Simulation summary

Within r²SCAN, DyIn₃O₆(111) surface in I2₁2₁2₁ is found to have a surface energy γ of 1.02 J/m2.
Within r²SCAN, Li₄Mo₃CrSi₄B₄P₁₆(0001) surface in R3m (spin-restricted) (remark: may be polar) is found to have a surface energy γ of 0.52 J/m2.
ScW₂Re₂C₄(101̄2) surface in P6₃mc was studied in r²SCAN, where its surface energy γ equals 2.66 J/m2.
Within r²SCAN, ordered OsGe₀.₅Si₀.₅(010) surface in P2₁ (remark: may be polar) is found to have a surface energy γ of 2.09 J/m2.
Within GGA-PBEsol, Ti₁₆Ru₁₅Sb(331) surface in Fm3̄m is found to have a surface energy γ of 2.70 J/m2.
Within r2SCAN+rVV10, the (100) surface of ZnIn2SiP4 in Pc (remark: may be polar) is found to have a surface energy γ of 0.95 J/m2.
Within r²SCAN, CeOs₄B₄(110) surface in P4₂/n (outermost layer a half-occupied layer of Ce, subsurface B) is found to have a surface energy γ of 2.41 J/m2.
Within r2SCAN+rVV10, MgY₂GeO₆(112̄0) surface in R3̄ (t_film = 8.1 Å) is found to have a surface energy γ of 1.50 J/m2.
The (10-12) surface of Ti5Si3C in P63/mcm was studied in GGA-PBEsol, where its surface energy γ equals 2.39 J/m2.
Within r²SCAN, Mg₃Ga₃N₅(010) surface in P1̄ is found to have a surface energy γ of 1.35 J/m2.
The (321) surface of Ru3Ge7 in Im-3m was studied in r²SCAN, where its surface energy γ equals 1.32 J/m2.
The (001) surface of DyCuAs2 in P4/nmm (ending in half a plane of As over Dy) was studied in r²SCAN, where its surface energy γ equals 1.07 J/m2.